Computed values

crystal  symmetry  case  functional  electronic specific heat coefficient Cel/T [mJ/(mol K²)]
rhombohedral CaRhCl6  R-3  strained +2.25% in shear between [0001] and [11-20]  PBEsol+DMFT  31.072
orthorhombic Ru3Ni5  Cmmm  -  PBEsol+DMFT  45.096